Calculations on cristobalite-type BAsO4 (space group I-4) with Slack's formula on r2SCAN's elastic constants yield a Slack-model lattice thermal conductivity κ_L at 300 K of 18.3 W/(m K).